First-principles data

At the r2SCAN+rVV10 level, Fddd TiGe2(010) on P63/mmc Hf2S(0001) shows a work of separation W_sep of 3.48 J/m^2, a shortest interatomic distance across the interface of 2.61 angstrom and a contact potential across the interface of 0.179 eV.
According to hybrid DFT (HSE06), a neutral Se vacancy in cubic Cd3Se4Zn (P-43m, no. 215) (Se-rich regime) has a formation energy of 2.96 eV.
At the PET-OMat-S (machine-learned potential) level, rhombohedral Cu2Rh7Sr3 (R-3m, no. 166) shows a ΔHf of -0.17 eV/atom.
According to r2SCAN with HSE06 band edges, the H interstitial in tilasite (AsCaFMgO4) has a luminescence band width at room temperature for capture of a hole by the defect with charge -1 of 0.81 eV.
At the DD-RSH-CAM level, triclinic C7H6N4S (P-1, no. 2) (1 GPa) shows a computed band gap of 4.09 eV.
According to DFT (r2SCAN), hexagonal Ca3Rh9Si2Sn3 (P-62m, no. 189) has a ⟨ε2^inter⟩ (800–2500 nm) of 32.
According to r2SCANh, monoclinic Al2As4Sr3 (C2/c, no. 15) has an optical dielectric constant of 7.62, a lowest zone-center optical phonon frequency of 58 1/cm and a highest zone-centre phonon wavenumber with the longitudinal-optical (LO) correction of 353 1/cm.
According to r2SCAN+rVV10, triclinic C24H20N2O12 (P-1, no. 2) has an electron effective mass for density of states calculations of 4.0 m0, a NC (300 K) of 2e+20 cm⁻³, a splitting between the lowest and second-lowest conduction bands of 0.90 eV, an effective mass (holes) of 9.4 m0, a valence-band density-of-states effective mass of 8.3 m0 and an effective valence band density of states (300 K) of 6e+20 cm⁻³.
At the r2SCAN+rVV10 level, monoclinic C16H9NO6 (Pc, no. 7) shows a computed band gap of 1.80 eV.
At the DFT (PBEsol) level, the rhombohedral BeCd3S2Te2(11-20) surface (R3m, no. 160) (thickness t = 4.2 Å) shows a surface ionization energy of 5.81 eV.
At the DFT (r2SCAN) level, AlB2-type Al2Th shows a net spin moment of 0.00 Bohr magnetons per atom.
According to DFT (r2SCAN), hexagonal BMgRh (P6222, no. 180) has a Rh 4d contribution to N(EF) in states per eV per Rh atom of 0.26 and a B 2p contribution to N(EF) in states per eV per B atom of 0.24.
At the r2SCAN+rVV10 level, orthorhombic CsEuS4Si (P212121, no. 19) (temp. 300 K) shows a v_median of heat carriers along the axis of largest κ of 1.3 km s⁻¹ and a median τ of heat-carrying phonons along the κ_max direction of 10 ps.
At the r2SCAN+rVV10 level, claudetite (As2O3) (P21/c) shows a me* along b of 0.65 m0, an effective electron mass along c* of 0.83 m0 and an effective electron mass in the a direction of 1.9 m0.
According to DFT (r2SCAN), tetragonal AuLa2O2 (I4/mmm, no. 139) has a bulk modulus B0 of 70 GPa.
At the HISS+SOC level, tetragonal Al3AuTi4 (P4/mmm, no. 123) (in the Ti4AuIn3 lattice) shows a computed band gap of 0.00 eV.
At the r2SCAN+U shifted to the HSE06 gap level, tetragonal Ag4F6Ni (P4/mnc, no. 128) shows a no(589 nm) of 1.82 and a c-axis refractive index at 589 nm of 1.79.
According to DFT (r2SCAN), hexagonal Al6LaPt4 (P-6m2, no. 187) has a density of electronic states at εF of 0.38 per eV per atom.
At the hybrid DFT (HSE06) level, tetragonal Cs2I4Se (I4/mmm, no. 139) shows a lowest zone-center optical phonon frequency (negative if imaginary) of 18.25 1/cm.
At the DFT (r2SCAN) level, AcMgIO6 (P312) shows a bandgap (r2SCAN, SOC not included) of 3.41 eV.
According to HSE06 with spin–orbit coupling, Cu3AuS2 (P1) has an intrinsic Seebeck coefficient along the direction of highest electrical conductivity at 600 K of 124 uV/K, an intrinsic Seebeck coefficient along the direction of highest electrical conductivity at 900 K of -20 uV/K, an undoped Seebeck coefficient along the second-best conducting direction at 600 K of -656 uV/K, an undoped Seebeck coefficient along the second-best conducting direction at 900 K of -449 uV/K, a thermoelectric power of the undoped crystal along its least conducting principal axis at 600 K of 126 uV/K and a thermoelectric power of the undoped crystal along its least conducting principal axis at 900 K of -3 uV/K.
According to DFT (r2SCAN), orthorhombic AlCuPdPt (Pmmm, no. 47) has a density of electronic states at εF of 0.16 per eV per atom.
At the hybrid DFT (HSE06) level, GeRuO4 (Cmmm) shows a computed minimum direct energy gap of 1.93 eV.
At the r2SCAN and HSE06 level, hexagonal AlS7VY3 (P63, no. 173) shows a highest LO frequency of the IR-active modes of 501 1/cm.
According to DFT (r2SCAN), CaLaRhCu (Amm2) has a worst-axis ρ0λ of 26.7 ×10⁻¹⁶ Ω m².
At the DFT (r2SCAN) level, KCaIrH6 (F-43m) shows an energy above the convex hull of 54 meV atom⁻¹, a crystal binding energy relative to isolated atoms of 3.28 eV/atom, a mass per unit volume of 4.33 g/cm3 and a SOC-corrected formation energy of -0.601 eV/atom.
At the DD-RSH-CAM level, W on Sn's site in rutile SnO2 (P42/mnm) (remark: further charges may be stable) shows a (2+/1+) charge transition level above the VBM of 2.48 eV and a (2+/1+) charge transition level below the CBM of 1.67 eV.
At the r2SCAN+rVV10 with HSE06 band edges level, cubic ZrO2(111) with a WN(0001) overlayer (remark: this method failed a lab check: a barrier's change between two metals on one substrate) shows an electron injection barrier of 1.38 eV and a hole injection barrier of 3.62 eV.
According to DFT (r2SCAN), rhombohedral AlCuLaNi (R3m, no. 160) has a ΔHf of -0.42 eV/atom.
According to PET-OMAD-S (machine-learned potential), hexagonal C2SiZr (P63mc, no. 186) has a bulk modulus B0 of 158 GPa.
At the DFT (r2SCAN) level, tetragonal AuCoNbZn (P4mm, no. 99) shows an unscreened free-carrier plasma energy ħω_p of 4.95 eV, a lowest principal unscreened plasma frequency of 3.57 eV, an energy of the lowest plasmon mode of 13.36 eV, a Q_LSP (−ε′/ε″) at 633 nm of 0.13, a solar energy absorption of an opaque layer of 39 % and a light transmittance τv of a 10 nm layer of 22 %.
According to hybrid DFT (HSE06), Sr2NpO5 (C2/c) has a computed minimum direct energy gap of 4.10 eV.